When CdTi4(AsO4)6 (P-1) is calculated with DFT-r2SCAN, the bulk elastic modulus is 55 GPa.
We ran r2SCAN+rVV10 on Nb3Si2 (P4/mbm) and found that its bulk elastic modulus is 206 GPa.
We ran r2SCAN+U on TiMnO4 (P2/c) and found that its bulk elastic modulus is 228 GPa.
We ran DFT-r2SCAN on AlBa8 (I4/mmm) and found that its bulk elastic modulus is 9 GPa.
We ran DFT-r2SCAN on RhRuLa2P2O2 (P-4m2) and found that its bulk elastic modulus is 116 GPa.
We ran DFT-PBEsol on Al3GaP3N (Pmm2) and found that its bulk elastic modulus is 102 GPa.
We ran SevenNet-0 (machine-learned potential) on Cu2Rh3Ca2B4 (Fmmm) and found that its bulk elastic modulus is 143 GPa.
We ran DFT-r2SCAN on Ti4B2N (C2/m) and found that its bulk elastic modulus is 201 GPa.
When BiO2 (P2/c) is calculated with DFT-r2SCAN, the bulk elastic modulus is 99 GPa.
When BiCuS (Pnma) is calculated with r2SCAN+rVV10, the bulk elastic modulus is 55 GPa.
When GaZnTi6 (P4/mmm) is calculated with DFT-r2SCAN, the bulk elastic modulus is 111 GPa.
When Bi3GaIn2 (Cm) is calculated with DFT-PBEsol, the bulk elastic modulus is 50 GPa.
We ran DFT-r2SCAN on BaPdAgSn2 (P4/nmm) and found that its bulk elastic modulus is 66 GPa.
When Ge4Se3S (P-1) is calculated with r2SCAN+rVV10, the bulk elastic modulus is 29 GPa.
We ran r2SCAN+rVV10 on C10H9BrO5 (P-1) and found that its bulk elastic modulus is 14 GPa.
We ran DFT-PBEsol on NbMoAs3 (C2/m) and found that its bulk elastic modulus is 112 GPa.